Calculations on monolayer HfS2/Au(110) with r2SCAN+rVV10 yield a unrelaxed work of separation of 0.727 J/m², a spacing of 2.416 Å, a work function of the contact of 5.036 eV and a change of vacuum level on adding the sheet of 0.053 eV.
Calculations on monolayer h-BN/1T-TaS2 with r2SCAN+rVV10 yield a unrelaxed work of separation of 0.280 J/m², a spacing of 3.34 Å and a work function of the contact of 5.191 eV.
Calculations on monolayer MoSe2 on NiTe2 with r2SCAN+rVV10 yield a unrelaxed work of separation of 0.300 J/m², a spacing of 3.52 Å, a work function of the contact of 4.666 eV and a change of vacuum level on adding the sheet of -0.036 eV.
Calculations on monolayer WS2/Y(10-10) with r2SCAN+rVV10 yield a unrelaxed work of separation of 1.871 J/m², a spacing of 2.005 Å, a work function of the contact of 3.493 eV and a change of vacuum level on adding the sheet of 1.008 eV.